Within r²SCAN + SOC, free carriers (electrons) in TiSi2-type RuAl$_2$ (remark: The undoped crystal's own electrons and holes change the coefficient by 10 μV/K or more up to 10¹⁹ per cm³ at 300 K, up to 10²⁰ at 600 K and up to 10²⁰ at 900 K, and the second set's often at heavier doping and lower temperature too. Those values, of which some even have their sign reversed, hang on the gap, and on giving electrons and holes the same relaxation time. HSE06 gives these bands a gap of 0.58 eV) is found to have a highest power factor over relaxation time (300 K) of 14 ×10¹⁰ W/(m K² s), a highest power factor over relaxation time (600 K) of 51 ×10¹⁰ W/(m K² s) and a highest power factor over relaxation time (900 K) of 92 ×10¹⁰ W/(m K² s).
Within r²SCAN + SOC, positive charge carriers (holes) in strontium indium gallium sulfide (Sr$_2$InGaS$_5$) (space group Cmc2$_1$) is found to have a highest power factor over relaxation time (300 K) of 7.7 ×10¹⁰ W/(m K² s), a highest power factor over relaxation time (600 K) of 19 ×10¹⁰ W/(m K² s) and a highest power factor over relaxation time (900 K) of 27 ×10¹⁰ W/(m K² s).
Within HSE06 + SOC, holes in Au2SbS2 (space group C2/m) is found to have a highest power factor over relaxation time (with a coefficient of at least 100 microvolt per K, 300 K) of 13 ×10¹⁰ W/(m K² s).
Within r²SCAN + SOC, positive charge carriers (holes) in DyCuSn intermetallic (space group P6$_3$mc) (remark: The undoped crystal's own electrons and holes change the coefficient by 10 μV/K or more up to 10²⁰ per cm³ at 300 K, up to 10²⁰ at 600 K and up to 10²¹ at 900 K, and the second set's often at heavier doping and lower temperature too. Those values, of which some even have their sign reversed, hang on the overlap, and on giving electrons and holes the same relaxation time. r2SCAN can close a real gap. In the DFT code and without spin-orbit coupling, HSE06 gives these bands no gap) is found to have a highest power factor over relaxation time (300 K) of 0.028 ×10¹⁰ W/(m K² s), a highest power factor over relaxation time (600 K) of 0.31 ×10¹⁰ W/(m K² s) and a highest power factor over relaxation time (900 K) of 0.64 ×10¹⁰ W/(m K² s).
Within r²SCAN + SOC, free carriers (electrons) in Mg$_2$InPN$_4$ (space group Pmn2$_1$) is found to have a highest power factor over relaxation time (300 K) of 2.3 ×10¹⁰ W/(m K² s), a highest power factor over relaxation time (600 K) of 6.3 ×10¹⁰ W/(m K² s) and a highest power factor over relaxation time (900 K) of 11 ×10¹⁰ W/(m K² s).
Free carriers (electrons) in barium strontium magnesium phosphide (BaSrMgP$_2$) (space group Cmc2$_1$) was studied in r²SCAN + SOC, where its highest power factor over relaxation time (with a coefficient of at least 100 microvolt per K, 300 K) equals 3.6 ×10¹⁰ W/(m K² s), its highest power factor over relaxation time (with a coefficient of at least 100 microvolt per K, 600 K) equals 10 ×10¹⁰ W/(m K² s) and its highest power factor over relaxation time (with a coefficient of at least 100 microvolt per K, 900 K) equals 25 ×10¹⁰ W/(m K² s).
Within HSE06 + SOC, free carriers (electrons) in claudetite I (As$_2$O$_3$) is found to have a highest power factor over relaxation time (300 K) of 7.9 ×10¹⁰ W/(m K² s), a highest power factor over relaxation time (600 K) of 19 ×10¹⁰ W/(m K² s) and a highest power factor over relaxation time (900 K) of 28 ×10¹⁰ W/(m K² s).
Within HSE06 + SOC, holes in BaGe2As2 (space group P42mc) is found to have a highest power factor over relaxation time (300 K) of 2.0 ×10¹⁰ W/(m K² s), a highest power factor over relaxation time (600 K) of 5.5 ×10¹⁰ W/(m K² s) and a highest power factor over relaxation time (900 K) of 9.7 ×10¹⁰ W/(m K² s).
Within r²SCAN + SOC, free carriers (electrons) in Cs$_2$GeSe$_4$ (space group C2/m) is found to have a highest power factor over relaxation time (300 K) of 11 ×10¹⁰ W/(m K² s), a highest power factor over relaxation time (600 K) of 14 ×10¹⁰ W/(m K² s) and a highest power factor over relaxation time (900 K) of 16 ×10¹⁰ W/(m K² s).
Within r²SCAN + SOC, free carriers (electrons) in SiS$_2$ (space group P2$_1$/c) is found to have a highest power factor over relaxation time (with a coefficient of at least 100 microvolt per K, 300 K) of 4.1 ×10¹⁰ W/(m K² s).
Holes in Hg3SeS2 (space group Cc) was studied in r²SCAN + SOC (remark: The undoped crystal's own electrons and holes change the coefficient by 10 μV/K or more up to 10¹⁹ per cm³ at 300 K, up to 10²⁰ at 600 K and up to 10²⁰ at 900 K, and the second set's often at heavier doping and lower temperature too. Those values, of which some even have their sign reversed, hang on the overlap, and on giving electrons and holes the same relaxation time. r2SCAN can close a real gap), where its highest power factor over relaxation time (300 K) equals 12 ×10¹⁰ W/(m K² s), its highest power factor over relaxation time (600 K) equals 33 ×10¹⁰ W/(m K² s) and its highest power factor over relaxation time (900 K) equals 54 ×10¹⁰ W/(m K² s).
Positive charge carriers (holes) in cadmium zinc selenide (CdZnSe$_2$) (space group I$\bar{4}$2d) was studied in HSE06 + SOC, where its highest power factor over relaxation time (300 K) equals 6.7 ×10¹⁰ W/(m K² s), its highest power factor over relaxation time (600 K) equals 24 ×10¹⁰ W/(m K² s) and its highest power factor over relaxation time (900 K) equals 49 ×10¹⁰ W/(m K² s).
Free carriers (electrons) in Rh2O3(II)-type In$_2$O$_3$ was studied in r²SCAN + SOC, where its highest power factor over relaxation time (300 K) equals 1.7 ×10¹⁰ W/(m K² s), its highest power factor over relaxation time (600 K) equals 4.7 ×10¹⁰ W/(m K² s) and its highest power factor over relaxation time (900 K) equals 8.6 ×10¹⁰ W/(m K² s).
Within r²SCAN + SOC, holes in PbZrO3 (space group Cm) is found to have a highest power factor over relaxation time (300 K) of 9.8 ×10¹⁰ W/(m K² s), a highest power factor over relaxation time (600 K) of 30 ×10¹⁰ W/(m K² s) and a highest power factor over relaxation time (900 K) of 47 ×10¹⁰ W/(m K² s).
Positive charge carriers (holes) in Cu$_2$CdGeTe$_2$S$_2$ (space group Fmm2) was studied in r²SCAN + SOC (remark: The undoped crystal's own electrons and holes change the coefficient by 10 μV/K or more up to 10¹⁸ per cm³ at 300 K, up to 10¹⁹ at 600 K and up to 10²⁰ at 900 K, and the second set's often at heavier doping and lower temperature too. Those values, of which some even have their sign reversed, hang on the gap, and on giving electrons and holes the same relaxation time. r2SCAN usually makes a gap too narrow. HSE06 gives these bands a gap of 0.72 eV), where its highest power factor over relaxation time (with a coefficient of at least 100 microvolt per K, 300 K) equals 16 ×10¹⁰ W/(m K² s).
Within r²SCAN + SOC, free carriers (electrons) in barium calcium titanium hydride (BaCa$_2$Ti$_2$H$_{14}$) (space group I4/mmm) is found to have a highest power factor over relaxation time (300 K) of 4.0 ×10¹⁰ W/(m K² s), a highest power factor over relaxation time (600 K) of 9.6 ×10¹⁰ W/(m K² s) and a highest power factor over relaxation time (900 K) of 14 ×10¹⁰ W/(m K² s).
Within HSE06 + SOC, free carriers (electrons) in SrCaZnAsP (space group Cmc2$_1$) is found to have a highest power factor over relaxation time (with a coefficient of at least 100 microvolt per K, 600 K) of 11 ×10¹⁰ W/(m K² s) and a highest power factor over relaxation time (with a coefficient of at least 100 microvolt per K, 900 K) of 22 ×10¹⁰ W/(m K² s).
Free carriers (electrons) in calcium aluminum phosphide (Ca$_3$Al$_2$P$_4$) (space group C2/c) was studied in HSE06 + SOC, where its highest power factor over relaxation time (with a coefficient of at least 100 microvolt per K, 300 K) equals 4.4 ×10¹⁰ W/(m K² s).
Positive charge carriers (holes) in half-Heusler ScNiSb (space group F$\bar{4}$3m) was studied in HSE06 + SOC, where its highest power factor over relaxation time (300 K) equals 7.1 ×10¹⁰ W/(m K² s), its highest power factor over relaxation time (600 K) equals 24 ×10¹⁰ W/(m K² s) and its highest power factor over relaxation time (900 K) equals 44 ×10¹⁰ W/(m K² s).
Holes in Mg2ZnSeS2 (space group Cmc21) was studied in r²SCAN + SOC, where its highest power factor over relaxation time (300 K) equals 8.0 ×10¹⁰ W/(m K² s), its highest power factor over relaxation time (600 K) equals 23 ×10¹⁰ W/(m K² s) and its highest power factor over relaxation time (900 K) equals 35 ×10¹⁰ W/(m K² s).
Within HSE06 + SOC, holes in Be2GeSiP4 (space group I-4) is found to have a highest power factor over relaxation time (300 K) of 15 ×10¹⁰ W/(m K² s), a highest power factor over relaxation time (600 K) of 46 ×10¹⁰ W/(m K² s) and a highest power factor over relaxation time (900 K) of 81 ×10¹⁰ W/(m K² s).
Within HSE06 + SOC, positive charge carriers (holes) in scheelite-type YVO$_4$ is found to have a highest power factor over relaxation time (300 K) of 21 ×10¹⁰ W/(m K² s), a highest power factor over relaxation time (600 K) of 38 ×10¹⁰ W/(m K² s) and a highest power factor over relaxation time (900 K) of 43 ×10¹⁰ W/(m K² s).
Free carriers (electrons) in Sm$_2$(CN$_2$)$_3$ (space group C2/m) was studied in r²SCAN + SOC, where its highest power factor over relaxation time (300 K) equals 15 ×10¹⁰ W/(m K² s), its highest power factor over relaxation time (600 K) equals 28 ×10¹⁰ W/(m K² s) and its highest power factor over relaxation time (900 K) equals 40 ×10¹⁰ W/(m K² s).
Holes in Ag2HgSnTeSe3 (space group Cm) was studied in r²SCAN + SOC (remark: The undoped crystal's own electrons and holes change the coefficient by 10 μV/K or more up to 10¹⁹ per cm³ at 300 K, up to 10²⁰ at 600 K and up to 10²⁰ at 900 K, and the second set's often at heavier doping and lower temperature too. Those values, of which some even have their sign reversed, hang on the gap, and on giving electrons and holes the same relaxation time. r2SCAN can close a real gap. HSE06 gives these bands a gap of 0.23 eV), where its highest power factor over relaxation time (300 K) equals 9.3 ×10¹⁰ W/(m K² s), its highest power factor over relaxation time (600 K) equals 28 ×10¹⁰ W/(m K² s) and its highest power factor over relaxation time (900 K) equals 45 ×10¹⁰ W/(m K² s).
Within HSE06 + SOC, electrons in Sr2GeSe2S2 (space group Ama2) is found to have a highest power factor over relaxation time (300 K) of 2.8 ×10¹⁰ W/(m K² s), a highest power factor over relaxation time (600 K) of 7.3 ×10¹⁰ W/(m K² s) and a highest power factor over relaxation time (900 K) of 11 ×10¹⁰ W/(m K² s).
Positive charge carriers (holes) in KIn$_3$Cr$_2$O$_8$(OH)$_6$ (space group R$\bar{3}$m) was studied in r²SCAN + SOC, where its highest power factor over relaxation time (300 K) equals 8.2 ×10¹⁰ W/(m K² s), its highest power factor over relaxation time (600 K) equals 12 ×10¹⁰ W/(m K² s) and its highest power factor over relaxation time (900 K) equals 14 ×10¹⁰ W/(m K² s).
Within r²SCAN + SOC, free carriers (electrons) in yttrium bismuth oxide (Y$_3$BiO$_7$) (space group P$\bar{1}$) is found to have a highest power factor over relaxation time (300 K) of 3.4 ×10¹⁰ W/(m K² s), a highest power factor over relaxation time (600 K) of 8.1 ×10¹⁰ W/(m K² s) and a highest power factor over relaxation time (900 K) of 11 ×10¹⁰ W/(m K² s).
Free carriers (electrons) in thenardite (Na$_2$SO$_4$) was studied in r²SCAN + SOC, where its highest power factor over relaxation time (300 K) equals 3.0 ×10¹⁰ W/(m K² s), its highest power factor over relaxation time (600 K) equals 8.5 ×10¹⁰ W/(m K² s) and its highest power factor over relaxation time (900 K) equals 15 ×10¹⁰ W/(m K² s).
Within r²SCAN + SOC, free carriers (electrons) in spinel ZnRh$_2$O$_4$ is found to have a highest power factor over relaxation time (300 K) of 18 ×10¹⁰ W/(m K² s), a highest power factor over relaxation time (600 K) of 48 ×10¹⁰ W/(m K² s) and a highest power factor over relaxation time (900 K) of 79 ×10¹⁰ W/(m K² s).
Within HSE06 + SOC, positive charge carriers (holes) in magnesium zinc oxide (MgZnO$_2$) (space group P3m1) is found to have a highest power factor over relaxation time (300 K) of 19 ×10¹⁰ W/(m K² s), a highest power factor over relaxation time (600 K) of 40 ×10¹⁰ W/(m K² s) and a highest power factor over relaxation time (900 K) of 57 ×10¹⁰ W/(m K² s).
Within r²SCAN + SOC, positive charge carriers (holes) in titanium tin oxide (TiSnO$_4$) (space group Cm) is found to have a highest power factor over relaxation time (300 K) of 5.2 ×10¹⁰ W/(m K² s), a highest power factor over relaxation time (600 K) of 14 ×10¹⁰ W/(m K² s) and a highest power factor over relaxation time (900 K) of 22 ×10¹⁰ W/(m K² s).
Free carriers (electrons) in zinc beryllium sulfide (Zn$_4$BeS$_5$) (space group I$\bar{4}$m2) was studied in HSE06 + SOC, where its highest power factor over relaxation time (with a coefficient of at least 100 microvolt per K, 300 K) equals 1.9 ×10¹⁰ W/(m K² s), its highest power factor over relaxation time (with a coefficient of at least 100 microvolt per K, 600 K) equals 5.3 ×10¹⁰ W/(m K² s) and its highest power factor over relaxation time (with a coefficient of at least 100 microvolt per K, 900 K) equals 21 ×10¹⁰ W/(m K² s).